First-principles data

a-As33Ge5Si16Te46; r²SCAN+D3 (remark: a learned potential made the glass); formation energy: 0.069 eV atom⁻¹
a-Si0.67La0.14Sr0.14Sc0.05OxNy (N/(N+O) = 0.22); r2SCAN (remark: a learned potential made the glass); formation energy: -2.675 eV atom⁻¹
amorphous Si88Y12 oxynitride with 14% N; r2SCAN (remark: a learned potential made the glass); formation energy: -2.681 eV atom⁻¹
a-Si0.65Mg0.35O1.65; r2SCAN (remark: a learned potential made the glass); formation energy: -2.910 eV atom⁻¹
amorphous Al52Ta35Si8Ti5 oxide; r2SCAN (remark: a learned potential made the glass); formation energy: -3.037 eV atom⁻¹
a-Si0.57Sr0.26Mg0.17O1.57; r2SCAN (remark: a learned potential made the glass); formation energy: -3.047 eV atom⁻¹
a-Si0.46Y0.28Al0.26OxNy (N/(N+O) = 0.12); r2SCAN (remark: a learned potential made the glass); formation energy: -2.971 eV atom⁻¹
a-S10.5Sb12Se70.5Si7; r²SCAN+D3 (remark: a learned potential made the glass; the network and its density may be an artifact of the potential); formation energy: -0.099 eV atom⁻¹
a-Ga9Ge24S60.3Se6.7; r²SCAN+D3 (remark: a learned potential made the glass); formation energy: -0.329 eV atom⁻¹
a-As38Se51Si11; r²SCAN+D3 (remark: a learned potential made the glass); formation energy: -0.119 eV atom⁻¹
a-Si0.69Al0.31OxNy (N/(N+O) = 0.37); r2SCAN (remark: a learned potential made the glass); formation energy: -2.203 eV atom⁻¹
a-Al0.71La0.24Si0.05O1.525; r2SCAN (remark: a learned potential made the glass); formation energy: -3.284 eV atom⁻¹